DFT results

DFT-r2SCAN predicts that NbBa3LiO6 (space group R-3c) has an O-site V_zz of -0.89 ×10²¹ V/m², an oxygen electric field gradient (EFG) asymmetry parameter of 0.07, an O quadrupolar coupling magnitude of 0.549 MHz and a highest O NQR frequency of 0.164 MHz.

DFT-r2SCAN predicts that Rh2CoCr (space group Pmmm) has a Cr-site V_zz of -1.79 ×10²¹ V/m², a chromium electric field gradient (EFG) asymmetry parameter of 0.53, a Cr quadrupolar coupling magnitude of 6.49 MHz, a highest Cr NQR frequency of 3.40 MHz, a Co-site V_zz of 1.32 ×10²¹ V/m² and a cobalt electric field gradient (EFG) asymmetry parameter of 0.31.

DFT-r2SCAN gives Pd5In2Ge (space group Pbam) an In-site V_zz of 6.60 ×10²¹ V/m², an indium electric field gradient (EFG) asymmetry parameter of 0.17, an In quadrupolar coupling magnitude of 123 MHz, a highest In NQR frequency of 20.5 MHz, a Ge-site V_zz of 7.79 ×10²¹ V/m² and a germanium electric field gradient (EFG) asymmetry parameter of 0.39.

r²SCAN+rVV10 gives Pd2La2Se (space group R-3m) a La-site V_zz of -1.17 ×10²¹ V/m², a lanthanum electric field gradient (EFG) asymmetry parameter of 0.00, a La quadrupolar coupling magnitude of 5.85 MHz, a highest La NQR frequency of 1.25 MHz, a Se-site V_zz of -1.91 ×10²¹ V/m² and a selenium electric field gradient (EFG) asymmetry parameter of 0.00.